Computed values

CdAg2Rb3Cl9 (P-3m1) by r²SCAN+rVV10 => absorption of a small sphere in water (400 to 700 nm) 5.8 μm²/μm³, absorption of a small sphere in water (700 to 1350 nm) 34 μm²/μm³
ZnNiDy (P-62m) by DFT-r2SCAN => absorption of a small sphere in water (400 to 700 nm) 17 μm²/μm³, absorption of a small sphere in water (700 to 1350 nm) 5.3 μm²/μm³
Zn4Cu4Ca3 (I-43m) by DFT-r2SCAN => absorption of a small sphere in water (400 to 700 nm) 29 μm²/μm³, absorption of a small sphere in water (700 to 1350 nm) 3.2 μm²/μm³
Ga5PtY3 (P-62m) by DFT-r2SCAN => absorption of a small sphere in water (400 to 700 nm) 10 μm²/μm³, absorption of a small sphere in water (700 to 1350 nm) 3.9 μm²/μm³
Al6La (P4/nbm) by DFT-r2SCAN => absorption of a small sphere in water (400 to 700 nm) 7.8 μm²/μm³, absorption of a small sphere in water (700 to 1350 nm) 3.1 μm²/μm³
Sn3InCu4Ca2 (P-4m2) by DFT-r2SCAN => absorption of a small sphere in water (400 to 700 nm) 23 μm²/μm³, absorption of a small sphere in water (700 to 1350 nm) 6.3 μm²/μm³
PtSr2 (C2/m) by r²SCAN+rVV10 => absorption of a small sphere in water (400 to 700 nm) 31 μm²/μm³, absorption of a small sphere in water (700 to 1350 nm) 9.0 μm²/μm³
CuRh3B2 (C2/m) by DFT-r2SCAN => absorption of a small sphere in water (400 to 700 nm) 16 μm²/μm³, absorption of a small sphere in water (700 to 1350 nm) 5.0 μm²/μm³
Sn2Mg3La2 (C2/m) by DFT-r2SCAN => absorption of a small sphere in water (400 to 700 nm) 15 μm²/μm³, absorption of a small sphere in water (700 to 1350 nm) 4.5 μm²/μm³
Ga4PtSr (Cmcm) by DFT-r2SCAN => absorption of a small sphere in water (400 to 700 nm) 16 μm²/μm³, absorption of a small sphere in water (700 to 1350 nm) 3.6 μm²/μm³
SnAl2AgBa (I4mm) by DFT-r2SCAN => absorption of a small sphere in water (400 to 700 nm) 12 μm²/μm³, absorption of a small sphere in water (700 to 1350 nm) 6.0 μm²/μm³
RbIrCdIn2 (P4/mmm) by DFT-r2SCAN => absorption of a small sphere in water (400 to 700 nm) 10 μm²/μm³, absorption of a small sphere in water (700 to 1350 nm) 1.1 μm²/μm³
BiSn5Se6 (C2/m) by r²SCAN+rVV10 => absorption of a small sphere in water (400 to 700 nm) 9.0 μm²/μm³, absorption of a small sphere in water (700 to 1350 nm) 3.2 μm²/μm³
NbTi2C (C2/m) by DFT-r2SCAN => absorption of a small sphere in water (400 to 700 nm) 13 μm²/μm³, absorption of a small sphere in water (700 to 1350 nm) 5.6 μm²/μm³
FeIr2Si (P4/mmm) by DFT-r2SCAN => absorption of a small sphere in water (400 to 700 nm) 13 μm²/μm³, absorption of a small sphere in water (700 to 1350 nm) 5.7 μm²/μm³
ZrTeS (R3m) by r²SCAN+rVV10 => absorption of a small sphere in water (400 to 700 nm) 17 μm²/μm³, absorption of a small sphere in water (700 to 1350 nm) 2.1 μm²/μm³
PdScGe (Pnma) by DFT-r2SCAN => absorption of a small sphere in water (400 to 700 nm) 16 μm²/μm³, absorption of a small sphere in water (700 to 1350 nm) 5.6 μm²/μm³
Zn2YCa (P4/mmm) by DFT-r2SCAN => absorption of a small sphere in water (400 to 700 nm) 20 μm²/μm³, absorption of a small sphere in water (700 to 1350 nm) 9.3 μm²/μm³
NiTiZr (P4/nmm) by DFT-r2SCAN => absorption of a small sphere in water (400 to 700 nm) 11 μm²/μm³, absorption of a small sphere in water (700 to 1350 nm) 3.7 μm²/μm³
EuCdSn (P63mc) by DFT-r2SCAN => absorption of a small sphere in water (400 to 700 nm) 11 μm²/μm³, absorption of a small sphere in water (700 to 1350 nm) 2.5 μm²/μm³
Ta2RuPd (P4/mmm) by DFT-r2SCAN => absorption of a small sphere in water (400 to 700 nm) 12 μm²/μm³, absorption of a small sphere in water (700 to 1350 nm) 4.0 μm²/μm³
Nb2Ti3C4 (C2/m) by DFT-r2SCAN => absorption of a small sphere in water (400 to 700 nm) 12 μm²/μm³, absorption of a small sphere in water (700 to 1350 nm) 5.1 μm²/μm³
Cu2CaSr2TlO7 (P4/mmm) by DFT-r2SCAN => absorption of a small sphere in water (400 to 700 nm) 14 μm²/μm³, absorption of a small sphere in water (700 to 1350 nm) 17 μm²/μm³
Al3Cu2NiZr2Hf (Amm2) by DFT-r2SCAN => absorption of a small sphere in water (400 to 700 nm) 15 μm²/μm³, absorption of a small sphere in water (700 to 1350 nm) 4.9 μm²/μm³